At the DFT (r2SCAN) level, Ni2GeO4 (space group No. 227) shows a cell volume V (Z = 8) of 556.1 Å³.
According to CHGNet 0.3.0 (machine-learned potential), cubic SrSnO3 has a cell volume V (5 atoms) of 69.65 Å³.
At the PET-MAD-S 1.6 (machine-learned potential) level, ZnSnN2 (space group No. 160) shows a cell volume V (hexagonal axes, Z = 3) of 162.8 Å³.
According to hybrid DFT (HSE06), CuRu4Ni3 (space group No. 10) has a cell volume V of 97.78 Å³ and a number of formula units Z of 1.